Calculated properties

When a substitutional tin impurity at the gallium site (next to 2 As and 2 P) in Ga2Al4P3As3 in Pmm2, no. 25 (1 of 4 replaced) is calculated with HSE06, the calculated largest energy gap near the Fermi level is 1.600 eV and the calculated E_LUMO − E_HOMO is 0.000 eV. When ordered In0.125Ga0.75Al0.125N in P-4m2, no. 115 is calculated with HSE06, the calculated largest energy gap near the Fermi level is 2.754 eV and the calculated E_LUMO − E_HOMO is 2.754 eV. When Sn substituting for Sb in La2Cd2PSbO2 in P4mm (1 in 4) is calculated with r2SCANh (remark: doubtful), the calculated largest energy gap near the Fermi level is 0.647 eV and the total spin moment per cell is 1 μ_B. When Cs2PtP2 in Cmcm, no. 63 is calculated with vdW-DF-cx, the calculated largest energy gap near the Fermi level is 0.947 eV and the calculated E_LUMO − E_HOMO is 0.947 eV. We ran PBEsol on a substitutional zirconium impurity at the lutetium site in La2LuScO6 in P-6m2, no. 187 (1 of 4 replaced) and found that its calculated largest energy gap near the Fermi level is 3.241 eV and its calculated E_LUMO − E_HOMO is 0.000 eV. When In substituting for Ti in ramsdellite TiO2 in Pnma (1 in 8) is calculated with r²SCAN, the calculated largest energy gap near the Fermi level is 2.886 eV and the calculated E_LUMO − E_HOMO is 0.000 eV. As measured, undoped TiO2 (phase not stated) has a band gap of 3.0 eV (bulk). We ran HSE06 on a substitutional selenium impurity at the bromine site in K3F2Br in Immm, no. 71 (1 of 5 replaced) and found that its calculated largest energy gap near the Fermi level is 3.070 eV, its calculated E_LUMO − E_HOMO is 1.621 eV, its total spin moment per cell is 1 μ_B and its largest local magnetic moment (spin contribution) is 0.831 μ_B. When a neutral vacant carbon site (5-fold site) in RbC in Pnma, no. 62 (32-atom supercell) is calculated with HSE06, the calculated largest energy gap near the Fermi level is 1.616 eV, the calculated E_LUMO − E_HOMO is 1.616 eV and the total spin moment per cell is 2 μ_B. We ran PBEsol on the neutral magnesium self-interstitial in CaMg2AsSb in P3m1, no. 156 (45-atom supercell) and found that its calculated largest energy gap near the Fermi level is 0.405 eV and its calculated E_LUMO − E_HOMO is 0.000 eV. When a neutral vacant tellurium site (site 5 of 6) in a sheet of Bi5SbSe3Te6 (30-atom supercell) is calculated with mTASK, the calculated largest energy gap near the Fermi level is 0.578 eV and the calculated E_LUMO − E_HOMO is 0.578 eV.